DFT results

r²SCAN gives Pt15AgB16 in Cm a magnetic moment per formula unit of 0.00 μB.
r2SCAN+rVV10 predicts that Nb$_2$FeCoSnSb in R3m, rhombohedral has a total spin moment of 0.00 μB per formula unit.